Calculated properties

At the r2SCAN+rVV10 level, RbNaTe5 in Cm shows an average volume per atom of 36.4 Å^3/atom.
At the r²SCAN level, FeGa3Y2 in No. 194 shows a V_zz(Y) of 5.08 ×10²¹ V/m², an asymmetry parameter of the electric field gradient at Y of 0.07, a V_zz(Fe) of -2.86 ×10²¹ V/m², an asymmetry parameter of the electric field gradient at Fe of 0.02, a V_zz(Ga) of -7.96 ×10²¹ V/m² and an asymmetry parameter of the electric field gradient at Ga of 0.54.
At the r2SCAN with spin–orbit coupling level, electrons in CdSnF6 in R-3 shows a Seebeck coefficient S at T = 600 K and doping concentration 1e+18 cm⁻³ of -502 uV/K, a Seebeck coefficient S at T = 600 K and doping concentration 1e+19 cm⁻³ of -306 uV/K and a Seebeck coefficient S at T = 600 K and doping concentration 1e+20 cm⁻³ of -130 uV/K.
At the GGA-PBEsol level, the (100) CoCuNi surface in No. 129 (6.2 Å thick film) shows a work function Φ of 4.59 eV.
According to r²SCAN, GeO6Se2 in No. 14 has a bulk modulus of 38.6 GPa.
At the r²SCAN level, Zr5CP3 in P63/mcm shows a per-atom electron population of the occupied Zr(4d) states of 3.1, an occupied Zr 4d band center relative to the Fermi level of -2.94 eV, a per-atom electron population of the occupied C(2p) states of 3.2, an occupied C 2p band center relative to the Fermi level of -3.25 eV, a per-atom electron population of the occupied P(3p) states of 3.7 and an occupied P 3p band center relative to the Fermi level of -4.32 eV.
At the HSE level, the F_i–H_i complex in Ge shows a binding energy E_b for F_i^{-} + H_i^{+} -> (F_i–H_i)^{0} (positive = bound) of 0.87 eV.
At the r²SCAN level, neutral V_Rb in Cl3IPdRb2 in No. 38 (28-atom supercell, referenced to the pure elements) shows a defect formation energy of 4.54 eV.